r2SCAN with spin–orbit coupling run on YFeBC (P4/nmm) finished: magnetic anisotropy energy density = -1.19 MJ/m³, magnetic anisotropy energy (MAE) = -0.37 meV per magnetic atom, net spin magnetization = 0.50 T
r2SCAN with spin–orbit coupling run on Fe6GaGe (P4/mmm) finished: magnetic anisotropy energy density = 0.13 MJ/m³, magnetic anisotropy energy (MAE) = 0.013 meV per magnetic atom, μ₀H_K = 0.19 T, hardness parameter κ = 0.23, upper bound on (BH)_max = 235 kJ/m³, net spin magnetization = 1.78 T
r2SCAN with spin–orbit coupling run on Ag2MnAsSe4 (I-4, no. 82) finished: magnetic anisotropy energy density = 0.13 MJ/m³, magnetic anisotropy energy (MAE) = 0.17 meV per magnetic atom, μ₀H_K = 1.5 T, hardness parameter κ = 1.80, upper bound on (BH)_max = 10 kJ/m³, net spin magnetization = 0.23 T
r2SCAN with spin–orbit coupling run on Ba2NiPd (R3m, no. 160) finished: magnetic anisotropy energy density = 0.11 MJ/m³, magnetic anisotropy energy (MAE) = 0.098 meV per magnetic atom
r2SCAN with spin–orbit coupling run on Cs2CuF6 (I4/mmm) finished: magnetic anisotropy energy density = -0.19 MJ/m³, magnetic anisotropy energy (MAE) = -0.21 meV per magnetic atom, net spin magnetization = 0.07 T
r2SCAN with spin–orbit coupling run on SrFeRhO6 (P312, no. 149) finished: magnetic anisotropy energy density = -6.02 MJ/m³, magnetic anisotropy energy (MAE) = -2.2 meV per magnetic atom
r2SCAN with spin–orbit coupling run on Fe2CoPt2 (C2/m, no. 12) finished: magnetic anisotropy energy density = 4.32 MJ/m³, magnetic anisotropy energy (MAE) = 0.60 meV per magnetic atom, μ₀H_K = 7.1 T, hardness parameter κ = 1.53, upper bound on (BH)_max = 463 kJ/m³, net spin magnetization = 1.52 T
r2SCAN with spin–orbit coupling run on Mg2CrTiN4 (P2/m, no. 10) finished: magnetic anisotropy energy density = 0.24 MJ/m³, magnetic anisotropy energy (MAE) = 0.11 meV per magnetic atom, μ₀H_K = 2.0 T, hardness parameter κ = 1.79, upper bound on (BH)_max = 19 kJ/m³, net spin magnetization = 0.31 T
r2SCAN with spin–orbit coupling run on Ca2Fe2Si2C (C2/m, no. 12) finished: magnetic anisotropy energy density = 0.12 MJ/m³, magnetic anisotropy energy (MAE) = 0.042 meV per magnetic atom
r2SCAN with spin–orbit coupling run on NaBa3Ir2O9 (P6_3/mmc, no. 194) (remark: may be wrong, to judge by measurements) finished: magnetic anisotropy energy density = -48.3 MJ/m³, magnetic anisotropy energy (MAE) = -33 meV per magnetic atom
r2SCAN with spin–orbit coupling run on MnCu5Au2 (I4/mmm, no. 139) finished: magnetic anisotropy energy density = -0.98 MJ/m³, magnetic anisotropy energy (MAE) = -0.66 meV per magnetic atom
r2SCAN with spin–orbit coupling run on Li4Ca3Mn2N6 (C2/m, no. 12) finished: magnetic anisotropy energy density = 0.068 MJ/m³, magnetic anisotropy energy (MAE) = 0.036 meV per magnetic atom
r2SCAN with spin–orbit coupling run on MgCoPt2 (P4/mmm, no. 123) finished: magnetic anisotropy energy density = -2.22 MJ/m³, magnetic anisotropy energy (MAE) = -0.80 meV per magnetic atom, net spin magnetization = 0.50 T
r2SCAN with spin–orbit coupling run on NbNi8Pt3 (P3m1, no. 156) finished: magnetic anisotropy energy density = 1.41 MJ/m³, magnetic anisotropy energy (MAE) = 0.16 meV per magnetic atom, μ₀H_K = 9.5 T, hardness parameter κ = 3.58, upper bound on (BH)_max = 27 kJ/m³, net spin magnetization = 0.37 T
r2SCAN with spin–orbit coupling run on Ni9CuZn2 (P4/mmm) finished: magnetic anisotropy energy density = 0.28 MJ/m³, magnetic anisotropy energy (MAE) = 0.025 meV per magnetic atom, μ₀H_K = 1.7 T, hardness parameter κ = 1.47, upper bound on (BH)_max = 32 kJ/m³, net spin magnetization = 0.40 T
r2SCAN with spin–orbit coupling run on Mn2NbGa (P4/mmm, no. 123) finished: magnetic anisotropy energy density = 0.82 MJ/m³, magnetic anisotropy energy (MAE) = 0.15 meV per magnetic atom, μ₀H_K = 2.2 T, hardness parameter κ = 1.10, upper bound on (BH)_max = 168 kJ/m³, net spin magnetization = 0.92 T
r2SCAN with spin–orbit coupling run on ordered Zr0.75Ti0.25Fe2 (R3m, no. 160) finished: magnetic anisotropy energy density = 0.033 MJ/m³, magnetic anisotropy energy (MAE) = 0.0040 meV per magnetic atom, net spin magnetization = 0.94 T
r2SCAN with spin–orbit coupling run on Mn2VTe4 (C2/m, no. 12) finished: magnetic anisotropy energy density = 0.83 MJ/m³, magnetic anisotropy energy (MAE) = 0.31 meV per magnetic atom, μ₀H_K = 2.9 T, hardness parameter κ = 1.42, upper bound on (BH)_max = 103 kJ/m³, net spin magnetization = 0.72 T
r2SCAN with spin–orbit coupling run on La2FeAlO6 (R-3) finished: magnetic anisotropy energy density = 0.035 MJ/m³, magnetic anisotropy energy (MAE) = 0.026 meV per magnetic atom
r2SCAN with spin–orbit coupling run on RhPt2Ag (R-3m) finished: magnetic anisotropy energy density = 5.05 MJ/m³, magnetic anisotropy energy (MAE) = 1.9 meV per magnetic atom, μ₀H_K = 52 T, hardness parameter κ = 10.27, upper bound on (BH)_max = 12 kJ/m³, net spin magnetization = 0.25 T
r2SCAN with spin–orbit coupling run on Ta2FeB2 (Cmmm, no. 65) finished: magnetic anisotropy energy density = 1.23 MJ/m³, magnetic anisotropy energy (MAE) = 0.44 meV per magnetic atom
r2SCAN with spin–orbit coupling run on Ca2MnPt7P3 (I-4m2, no. 119) finished: magnetic anisotropy energy density = -1.34 MJ/m³, magnetic anisotropy energy (MAE) = -1.8 meV per magnetic atom, net spin magnetization = 0.25 T
r2SCAN with spin–orbit coupling run on double perovskite Sr2YRuO6 finished: magnetic anisotropy energy density = 0.12 MJ/m³, magnetic anisotropy energy (MAE) = 0.098 meV per magnetic atom
r2SCAN with spin–orbit coupling run on MnRu2Zn (P4/mmm, no. 123) finished: magnetic anisotropy energy density = 1.19 MJ/m³, magnetic anisotropy energy (MAE) = 0.39 meV per magnetic atom
r2SCAN with spin–orbit coupling run on Sr2MnPt3Ge4 (P-4m2, no. 115) finished: magnetic anisotropy energy density = 0.52 MJ/m³, magnetic anisotropy energy (MAE) = 0.64 meV per magnetic atom, μ₀H_K = 6.0 T, hardness parameter κ = 3.71, upper bound on (BH)_max = 9 kJ/m³, net spin magnetization = 0.22 T
r2SCAN with spin–orbit coupling run on Y3MnCo8 (R3m, no. 160) finished: magnetic anisotropy energy density = 0.38 MJ/m³, magnetic anisotropy energy (MAE) = 0.047 meV per magnetic atom, μ₀H_K = 1.0 T, hardness parameter κ = 0.73, upper bound on (BH)_max = 181 kJ/m³, net spin magnetization = 0.95 T
r2SCAN with spin–orbit coupling run on TiNi2Pt9 (P4/mmm) finished: magnetic anisotropy energy density = 0.87 MJ/m³, magnetic anisotropy energy (MAE) = 0.47 meV per magnetic atom
r2SCAN with spin–orbit coupling run on Mg2ScCr3S8 (R-3m, no. 166) finished: magnetic anisotropy energy density = -0.076 MJ/m³, magnetic anisotropy energy (MAE) = -0.043 meV per magnetic atom